hexagonal tungsten bronze-type AlF₃, at 300 K; DFT (r2SCAN); wavenumber below which vibrational modes carry 50% of the heat current: 137 1/cm; wavenumber below which vibrational modes carry 90% of the heat current: 431 1/cm
MgO₉V₄ (No. 85), at 300 K; r²SCAN+U; wavenumber below which vibrational modes carry 50% of the heat current: 236 1/cm; wavenumber below which vibrational modes carry 90% of the heat current: 614 1/cm
F₆Ni₂Pd (No. 162), at 600 K; r²SCAN+U; wavenumber below which vibrational modes carry 50% of the heat current: 66 1/cm; wavenumber below which vibrational modes carry 90% of the heat current: 160 1/cm
BaCu₂O₃ (No. 65), at 300 K; DFT (r2SCAN); wavenumber below which vibrational modes carry 50% of the heat current: 58 1/cm; wavenumber below which vibrational modes carry 90% of the heat current: 232 1/cm
Al₅Mo (No. 182), at 300 K; DFT (r2SCAN); wavenumber below which vibrational modes carry 50% of the heat current: 113 1/cm; wavenumber below which vibrational modes carry 90% of the heat current: 286 1/cm
Mg₂S₈TiY₃ (No. 166), at 300 K; DFT (r2SCAN); wavenumber below which vibrational modes carry 50% of the heat current: 45 1/cm; wavenumber below which vibrational modes carry 90% of the heat current: 110 1/cm
B₃Be₃F₄NaO₉Sr₃ (No. 160), at 300 K; DFT (r2SCAN); wavenumber below which vibrational modes carry 50% of the heat current: 57 1/cm; wavenumber below which vibrational modes carry 90% of the heat current: 370 1/cm
Ca3Cr3N5 (P-1), at 300 K; DFT (r2SCAN); wavenumber below which vibrational modes carry 50% of the heat current: 58 1/cm; wavenumber below which vibrational modes carry 90% of the heat current: 186 1/cm
PtS₄Sn (No. 10), at 600 K; r²SCAN+rVV10; wavenumber below which vibrational modes carry 50% of the heat current: 71 1/cm; wavenumber below which vibrational modes carry 90% of the heat current: 127 1/cm
orthorhombic CrNdO₃, at 600 K; r²SCAN+U; wavenumber below which vibrational modes carry 50% of the heat current: 60 1/cm; wavenumber below which vibrational modes carry 90% of the heat current: 261 1/cm
half-Heusler PtSnTi, at 300 K; DFT (r2SCAN); wavenumber below which vibrational modes carry 50% of the heat current: 53 1/cm; wavenumber below which vibrational modes carry 90% of the heat current: 115 1/cm
rhombohedral BaO₃Ti, at 300 K; DFT (r2SCAN); wavenumber below which vibrational modes carry 50% of the heat current: 74 1/cm; wavenumber below which vibrational modes carry 90% of the heat current: 334 1/cm
BeSe₄Zn₃ (No. 215), at 300 K; DFT (r2SCAN); wavenumber below which vibrational modes carry 50% of the heat current: 54 1/cm; wavenumber below which vibrational modes carry 90% of the heat current: 96 1/cm
As₃RbZn₄ (No. 123), at 300 K; DFT (r2SCAN); wavenumber below which vibrational modes carry 50% of the heat current: 44 1/cm; wavenumber below which vibrational modes carry 90% of the heat current: 95 1/cm
BrClEu₂F₂ (No. 99), at 600 K; DFT (r2SCAN); wavenumber below which vibrational modes carry 50% of the heat current: 45 1/cm; wavenumber below which vibrational modes carry 90% of the heat current: 215 1/cm
Ca₃N₆SnZr₂ (No. 12), at 600 K; DFT (r2SCAN); wavenumber below which vibrational modes carry 50% of the heat current: 79 1/cm; wavenumber below which vibrational modes carry 90% of the heat current: 265 1/cm